Simulation summary

Task: estimate the DFT (r2SCAN) result for a (210)-oriented surface of cubic NbTi3N4 [Pm-3m] (terminated by Ti2N2 over TiNbN2).
Answer: E_vac − E_F 2.95 eV

Q: What does DFT (r2SCAN) give for a (102)-oriented surface of delta-Ni3Nb (spin-paired calculation)?
A: The E_vac − E_F is 4.67 eV.

Q: What does HISS give for a slab model of the (100) surface of Pd2PtCo3 (film thickness ~11 Å, plane indexed on the ordered lattice, Cu replacing the outermost Pd atoms)?
A: The E_vac − E_F is 3.99 eV.

Task: estimate the DFT (r2SCAN) result for a (001)-oriented surface of tetragonal Al2Pd3Mg [P4/mmm] (terminated by a half layer of Mg over Pd).
Answer: E_vac − E_F 3.19 eV

Q: What does DFT (r2SCAN) give for a (301)-oriented surface of tetragonal GaV8 [I4/mmm]?
A: The E_vac − E_F is 4.64 eV.

Q: What does DFT (r2SCAN) give for a (110)-oriented surface of tetragonal Zn2MgCa5 [I4/mcm] (terminated by Zn over 2 Ca)?
A: The E_vac − E_F is 3.20 eV.

Task: estimate the DFT (r2SCAN) result for a slab model of the (10-10) surface of GaZn2Y (film thickness ~7 Å, plane indexed on the ordered lattice, Gd replacing the outermost Y atoms).
Answer: E_vac − E_F 3.04 eV

Q: What does DFT (r2SCAN) give for a (110)-oriented surface of tetragonal NiYB4 [I4/mmm] (terminated by Ni over B)?
A: The E_vac − E_F is 4.57 eV.

Task: estimate the DFT (r2SCAN) result for a (11-24)-oriented surface of hexagonal TiLuB4 [P6/mmm].
Answer: E_vac − E_F 3.74 eV

Task: estimate the DFT (r2SCAN) result for the (110) surface of Y3AlN [Pm-3m] (ending in half a plane of Y over YAlN).
Answer: E_vac − E_F 2.63 eV

Q: What does DFT (r2SCAN) give for the (011) surface of Ba6Ge5N2 [Pmmn] (ending in Ge over N)?
A: The E_vac − E_F is 2.61 eV.

Task: estimate the DFT (r2SCAN) result for a (10-1)-oriented surface of monoclinic CuHf2Si2 [C2/m].
Answer: E_vac − E_F 3.99 eV

Q: What does hybrid DFT (HSE06) give for a (111)-oriented surface of fcc Co (thickness t = 4.0 Å) (remark: doubtful)?
A: The E_vac − E_F is 4.28 eV.
Measurements on Co (fcc, Fm-3m) find a work function of 5 eV.

Task: estimate the r²SCAN+rVV10 result for a (100)-oriented surface of cubic YO [Fm-3m].
Answer: E_vac − E_F 3.70 eV

Task: estimate the r²SCAN+D3(BJ) result for a free-standing 2D crystal of Ni3GeTe2 (bilayer, parallel stacking, Te over Te).
Answer: E_vac − E_F 4.34 eV

Task: estimate the DFT (r2SCAN) result for a (0001)-oriented surface of rhombohedral Fe6ScGe4 [R-3m] (terminated by a half layer of ScGe2 over 3 Fe).
Answer: E_vac − E_F 4.15 eV

Task: estimate the vdW-DF-cx result for a (100)-oriented surface of tetragonal NiPtW [I4mm] (thickness t = 5.4 Å).
Answer: E_vac − E_F 4.68 eV

Q: What does hybrid DFT (HSE06) give for a (0001)-oriented surface of hexagonal Ru3V [P63/mmc] (thickness t = 8.4 Å)?
A: The E_vac − E_F is 4.54 eV.

Task: estimate the DFT (r2SCAN) result for a (100)-oriented surface of orthorhombic Pd2Ca2Si [Fdd2] (terminated by Si over Ca).
Answer: E_vac − E_F 3.59 eV

Task: estimate the DFT (r2SCAN) result for a (11-3)-oriented surface of monoclinic Sc5Ge2 [C2/c].
Answer: E_vac − E_F 3.47 eV

Q: What does DFT (r2SCAN) give for a (100)-oriented surface of tetragonal Ga3ZnLa [I4mm]?
A: The E_vac − E_F is 3.93 eV.

Q: What does DFT (r2SCAN) give for the (100) surface of Ta4AlGe [I422] (6.2 Å film)?
A: The E_vac − E_F is 3.83 eV.

Q: What does DFT (r2SCAN) give for a (110)-oriented surface of cubic MgGd3O [Pm-3m]?
A: The E_vac − E_F is 3.07 eV.

Q: What does r²SCAN+rVV10 give for a (10-10)-oriented surface of hexagonal In2EuP2 [P63/mmc] (terminated by In (out of InP) over P (out of InP) and Eu)?
A: The E_vac − E_F is 3.34 eV.

Task: estimate the DFT (r2SCAN) result for the (111) surface of FeRh3 [Pm-3m].
Answer: E_vac − E_F 4.86 eV

Task: estimate the DFT (r2SCAN) result for a (210)-oriented surface of orthorhombic SnPdCa [Pnma].
Answer: E_vac − E_F 3.52 eV

Task: estimate the DFT (r2SCAN) result for a (111)-oriented surface of L21 InMnPd2 (terminated by Mn over Pd).
Answer: E_vac − E_F 3.67 eV

Q: What does DFT (r2SCAN) give for the (100) surface of CaIn5O8 [F-43m] (ending in half a plane of In over 2 O)?
A: The E_vac − E_F is 3.82 eV.

Task: estimate the DFT (r2SCAN) result for a (10-11)-oriented surface of rhombohedral GeVO2 [R-3m] (terminated by a half layer of Ge over O).
Answer: E_vac − E_F 4.74 eV

Q: What does DFT (r2SCAN) give for the (110) surface of L12 Fe3Ga [Pm-3m] (ending in 2 Fe over FeGa)?
A: The E_vac − E_F is 3.86 eV.

Task: estimate the DFT (r2SCAN) result for a (001)-oriented surface of tetragonal Ga2Hf [I41/amd].
Answer: E_vac − E_F 3.96 eV

Task: estimate the r²SCAN+rVV10 result for a (100)-oriented surface of orthorhombic Zr2S [Pnnm].
Answer: E_vac − E_F 4.04 eV